| compound | space group | case | functional | phononic part of the thermal conductivity for heat flow along the crystallographic a axis [W/(m K)] | κL along b [W/(m K)] | lattice thermal conductivity along [001] [W/(m K)] |
|---|---|---|---|---|---|---|
| Gd11Y5O24 | C2 | at 300 K | DFT (r2SCAN) | 9.1 | 9.6 | 9.7 |